At the AM05 level, orthorhombic InGa₂SbAs₄ (space group Pmm2, orthorhombic) (cell parameters taken from InGa₂AlAs₄) shows a N(E) within ~0.2 eV of EF of 0.346 states/eV per atom.
At the r2SCAN level, a (110) film of PtCuAl (about 8 Å thick, with nickel in place of the outermost copper) (remark: doubtful) shows a N(E) within ~0.2 eV of EF of 0.578 states/eV per atom.
At the LDA level, tetragonal Pt₄Cu₃ (space group I4/mmm, tetragonal) shows a N(E) within ~0.2 eV of EF of 1.037 states/eV per atom.
According to TPSS, Ta2Se (space group P4/nmm) has a N(E) within ~0.2 eV of EF of 0.655 states/eV per atom.
According to rSCAN, hexagonal nickel trialuminide (space group P6₃/mmc, hexagonal) has a N(E) within ~0.2 eV of EF of 0.450 states/eV per atom.
According to HSE06, hexagonal InAl₂C (space group P6₃/mmc, hexagonal) (at 2 GPa) has a N(E) within ~0.2 eV of EF of 0.115 states/eV per atom.
According to r2SCAN+SOC, hexagonal Sr₂NiCuP₂ (space group P6̄m2, hexagonal) has a N(E) within ~0.2 eV of EF of 0.363 states/eV per atom.
According to r2SCAN, orthorhombic Zr₂AuC(100) surface (space group Cmcm, orthorhombic) (t_film = 8.1 Å) has a N(E) within ~0.2 eV of EF of 0.613 states/eV per atom.
According to HSE06, tetragonal GdNiO₂ (space group P4/mmm, tetragonal) has a N(E) within ~0.2 eV of EF of 0.079 states/eV per atom, a spin polarisation near the Fermi level of 79.30 % and a maximum local spin moment of 6.977 μB.
At the HSE12s level, monoclinic Pd₅Sn (space group C2/m, monoclinic) (-1.5% isotropic strain within the (010) plane) shows a N(E) within ~0.2 eV of EF of 0.350 states/eV per atom, a strain energy of 3.102 meV atom⁻¹ and a ⟨σ∥⟩ (tension positive) of -2.464 GPa.
At the HSE06 level, tetragonal V₅Se₄(110) surface (space group I4/m, tetragonal) (t_film = 19.5 Å) shows a N(E) within ~0.2 eV of EF of 0.429 states/eV per atom.
At the PBEsol level, tetragonal Ta₄AuIn₃ (space group P4/mmm, tetragonal) shows a N(E) within ~0.2 eV of EF of 0.536 states/eV per atom, a G_Hill of 55.32 GPa, a Young's modulus E in the Hill approximation of 149.0 GPa, an elastic stiffness constant C11 of 303.2 GPa, an elastic stiffness constant C12 of 61.93 GPa and an elastic stiffness constant C13 of 123.8 GPa.
At the r2SCAN level, LaZnSbN (space group R3m) (on the lattice of LaZnAsN) shows a N(E) within ~0.2 eV of EF of 0.578 states/eV per atom, a mean Fermi velocity ⟨vF⟩ of 3.653 10⁵ m/s, a Drude plasma energy ħω_p averaged over directions of 3.735 eV, an ωp (basal plane) of 4.318 eV, an intraband plasma energy for polarisation parallel to the c axis of 2.134 eV and a bulk resistivity × MFP, directional mean of 18.55 10⁻¹⁶ Ω m².
According to r2SCAN-L, LiAu2ZnAl (space group P3m1) has a N(E) within ~0.2 eV of EF of 0.336 states/eV per atom.
According to r2SCAN, rutile VO2 (space group P42/mnm) (+2% uniaxial strain along [110], other dimensions held) has a N(E) within ~0.2 eV of EF of 0.467 states/eV per atom, a spin polarisation near the Fermi level of 100 %, a maximum local spin moment of 0.997 μB, a strain energy of 5.926 meV atom⁻¹ and a longitudinal stress in uniaxial tension (+) or compression (−) of 9.353 GPa.
According to HSE06, orthorhombic TiMoSi(001) surface (space group Pnma, orthorhombic) (t_film = 4.0 Å) has a N(E) within ~0.2 eV of EF of 0.647 states/eV per atom.
According to PBEsol, tetragonal InHf₄N₄ (space group I4/m, tetragonal) has a N(E) within ~0.2 eV of EF of 0.339 states/eV per atom, an elastic stiffness constant C11 of 214.8 GPa, an elastic stiffness constant C12 of 198.8 GPa, an elastic stiffness constant C13 of 82.89 GPa, an elastic stiffness constant C33 of 516.8 GPa and an elastic stiffness constant C44 of 83.34 GPa.
According to LDA (VWN), tetragonal Ca₂AuIn (space group P4/mmm, tetragonal) has a N(E) within ~0.2 eV of EF of 0.628 states/eV per atom.
At the r2SCAN level, Ti4NiCu3 (space group Pmm2) shows a N(E) within ~0.2 eV of EF of 0.602 states/eV per atom.
At the r2SCAN level, tetragonal Ag₂Pd₂SnSb (space group P4mm, tetragonal) shows a N(E) within ~0.2 eV of EF of 0.343 states/eV per atom.
At the PBEsol level, tetragonal La₅Zn₄Al (space group P4/mmm, tetragonal) shows a N(E) within ~0.2 eV of EF of 1.017 states/eV per atom, a G_Hill of 26.83 GPa, a Young's modulus E in the Hill approximation of 68.72 GPa, an elastic stiffness constant C11 of 71.79 GPa, an elastic stiffness constant C12 of 41.27 GPa and an elastic stiffness constant C13 of 42.76 GPa.
At the PBEsol level, tetragonal MnCu₄S₅ (space group I4̄, tetragonal) (+1% isotropic strain within the (001) plane) shows a N(E) within ~0.2 eV of EF of 0.441 states/eV per atom, a spin polarisation near the Fermi level of 40.95 %, a maximum local spin moment of 1.591 μB, a strain energy of 0.837 meV atom⁻¹ and a ⟨σ∥⟩ (tension positive) of 0.806 GPa.
At the PBEsol level, Zr3Rh2PdAlIn2 (space group Amm2) (+2% biaxial strain in the (001) plane) shows a N(E) within ~0.2 eV of EF of 0.547 states/eV per atom, a strain energy of 9.201 meV atom⁻¹ and a ⟨σ∥⟩ (tension positive) of 3.930 GPa.
According to PBEsol, the (0001) surface of Au8AgZn6 (space group R-3) (10.6 Å film) has a N(E) within ~0.2 eV of EF of 0.299 states/eV per atom.
At the r2SCAN level, tetragonal LaNiGe (space group P4/nmm, tetragonal) (cell parameters taken from LaRuGe) shows a N(E) within ~0.2 eV of EF of 0.728 states/eV per atom, a Drude plasma energy ħω_p averaged over directions of 2.733 eV, an ωp (basal plane) of 3.069 eV, an intraband plasma energy for polarisation parallel to the c axis of 1.890 eV, a bulk resistivity × MFP, directional mean of 21.42 10⁻¹⁶ Ω m² and a basal-plane resistivity scaling figure of merit (ρ0λ) of 17.25 10⁻¹⁶ Ω m².
According to HSE12s, tetragonal Ni₈Sb(100) surface (space group I4/mmm, tetragonal) (t_film = 11.3 Å) has a N(E) within ~0.2 eV of EF of 0.201 states/eV per atom, a spin polarisation near the Fermi level of -6.11 % and a maximum local spin moment of 0.968 μB.
At the HSE06 level, tetragonal Mg₂Rh (space group I4/mcm, tetragonal) shows a N(E) within ~0.2 eV of EF of 0.272 states/eV per atom.
At the r2SCAN level, Nb4Al (space group Fmmm) (-0.75% uniaxial strain along [001]) shows a N(E) within ~0.2 eV of EF of 0.922 states/eV per atom, a strain energy of 0.706 meV atom⁻¹ and a longitudinal stress in uniaxial tension (+) or compression (−) of -1.298 GPa.
According to PBEsol, the (11-20) surface of UCuGe (space group P-6m2) (8.2 Å film) has a N(E) within ~0.2 eV of EF of 2.551 states/eV per atom, a spin polarisation near the Fermi level of 68.68 % and a maximum local spin moment of 2.217 μB.
At the optB86b-vdW level, cubic NbCoNiAl (space group F4̄3m, cubic) (at 4.5 GPa) shows a N(E) within ~0.2 eV of EF of 1.016 states/eV per atom, a mean Fermi velocity ⟨vF⟩ of 2.079 10⁵ m/s, a spin polarisation near the Fermi level of -19.60 % and a maximum local spin moment of 0.445 μB.
According to HSE06, orthorhombic Mg₅Zn (space group Amm2, orthorhombic) (+3% (100) biaxial strain, out-of-plane dimension fixed) has a N(E) within ~0.2 eV of EF of 0.333 states/eV per atom, a strain energy of 11.03 meV atom⁻¹ and a ⟨σ∥⟩ (tension positive) of 2.519 GPa.
According to HSE06, trigonal HfZrBiSb(112̄0) surface (space group P3̄m1, trigonal) (t_film = 10.3 Å) has a N(E) within ~0.2 eV of EF of 0.478 states/eV per atom.